When hexagonal Laves phase Os2La is calculated with PBE+D3, the local spin moment on Os is 0.00 μ_B.